First-principles data

According to PET-OMAD-S (machine-learned potential), Pt2S3Te in P-1 (remark: doubtful: it includes the strain energy of another functional's geometry) has a ΔE relative to the Pm configuration of 4.492 meV per atom.
At the DFT (r2SCAN) level, triclinic ordered Ba0.5Sr0.5HBr2 in P1, #1 (P1-type order, 50% pairs of dissimilar atoms) shows a ΔE relative to the Pm configuration of 5.450 meV per atom.